First-principles data

When ScAuHg in P4/mmm is calculated with DFT (PBEsol), the unit cell volume (6 atoms) is 115.0 Å³.
When Rb2Co6O7 in Pnnm is calculated with PBE+U, the unit cell volume is 416.4 Å³ and the number of formula units Z is 2.